Computed values

Q: What does PET-OMAD-S (machine-learned potential) give for HfO2 (P42/nmc) (+1.5% biaxial strain in the (110) plane)?
A: The E_strain is 5.959 meV atom⁻¹ and the mean biaxial stress (tension positive) is 5.655 GPa.

Task: estimate the r2SCAN result for TlSbF₄ (P2₁/c).
Answer: one-dimensional rms displacement of Tl atoms at 0 K 0.049 Å, one-dimensional rms displacement of Sb atoms at 0 K 0.043 Å and one-dimensional rms displacement of F atoms at 0 K 0.079 Å